First-principles data

Crystal, Space group, Functional, Result
Y₂TaCo₂, "Immm, no. 71", r2SCAN meta-GGA, energy above hull 100 meV/atom; cohesive energy 5.16 eV/atom; states at Fermi level 0.77 per eV per atom; unenhanced Sommerfeld coefficient 9.05 mJ/(mol K²); density 8.16 g/cm³; formation energy with spin-orbit coupling -0.034 eV/atom
Sc₂Rh₅AgB₂, "P4/mbm, no. 127", r2SCAN meta-GGA, energy above hull 35 meV/atom; cohesive energy 5.76 eV/atom; states at Fermi level 0.48 per eV per atom; unenhanced Sommerfeld coefficient 11.2 mJ/(mol K²); density 8.95 g/cm³
CuSnAs2, I-42d, r2SCAN meta-GGA, energy above hull 41 meV/atom; cohesive energy 3.26 eV/atom; states at Fermi level 0.57 per eV per atom; unenhanced Sommerfeld coefficient 5.40 mJ/(mol K²); density 5.79 g/cm³; formation energy with spin-orbit coupling -0.036 eV/atom
Mg3Ag5In, P63/mcm, r2SCAN meta-GGA, energy above hull 48 meV/atom; cohesive energy 2.56 eV/atom; states at Fermi level 0.24 per eV per atom; unenhanced Sommerfeld coefficient 5.04 mJ/(mol K²); density 7.31 g/cm³
FeRhPd₂, "P4mm, no. 99", r2SCAN meta-GGA, energy above hull 58 meV/atom; cohesive energy 4.67 eV/atom; states at Fermi level 0.60 per eV per atom; unenhanced Sommerfeld coefficient 5.68 mJ/(mol K²); density 10.82 g/cm³
Mg₂Co₃Ga, "P6₃/mmc, no. 194", r2SCAN meta-GGA, energy above hull 9 meV/atom; cohesive energy 3.54 eV/atom; states at Fermi level 0.32 per eV per atom; unenhanced Sommerfeld coefficient 4.56 mJ/(mol K²); density 5.89 g/cm³
Cu₅Zn₆, "Immm, no. 71", r2SCAN meta-GGA, energy above hull 37 meV/atom; cohesive energy 2.65 eV/atom; states at Fermi level 0.29 per eV per atom; unenhanced Sommerfeld coefficient 7.5 mJ/(mol K²); density 8.23 g/cm³
Rh2HfGe, I4/mmm, r2SCAN meta-GGA, energy above hull 69 meV/atom; cohesive energy 6.12 eV/atom; states at Fermi level 0.21 per eV per atom; unenhanced Sommerfeld coefficient 1.96 mJ/(mol K²); density 12.39 g/cm³; formation energy with spin-orbit coupling -0.841 eV/atom
LaCuSn, P63/mmc, r2SCAN meta-GGA, energy above hull 0.0 meV/atom; cohesive energy 4.36 eV/atom; states at Fermi level 0.17 per eV per atom; unenhanced Sommerfeld coefficient 1.20 mJ/(mol K²); density 7.06 g/cm³; formation energy with spin-orbit coupling -0.670 eV/atom
C₁₆H₈Br₆IS₁₂, "P1̄, no. 2", r2SCAN+rVV10, energy above hull 241 meV/atom; cohesive energy 4.25 eV/atom; states at Fermi level 0.11 per eV per atom; unenhanced Sommerfeld coefficient 11.6 mJ/(mol K²); density 2.73 g/cm³; formation energy with spin-orbit coupling 0.151 eV/atom
Ca₃Ni₄Al₇, "C2/m, no. 12", r2SCAN meta-GGA, energy above hull 113 meV/atom; cohesive energy 3.98 eV/atom; states at Fermi level 0.41 per eV per atom; unenhanced Sommerfeld coefficient 13.7 mJ/(mol K²); density 3.77 g/cm³
Fe₂Rh₅Pd, "I4/mmm, no. 139", r2SCAN meta-GGA, energy above hull 41 meV/atom; cohesive energy 5.17 eV/atom; states at Fermi level 0.73 per eV per atom; unenhanced Sommerfeld coefficient 13.84 mJ/(mol K²); density 11.16 g/cm³